First-principles data

PET-MAD-S 1.6 (machine-learned potential) predicts that In5Sb3Se3 (space group Pmm2) has a volume of the unit cell (Z = 1) of 375.5 Å³.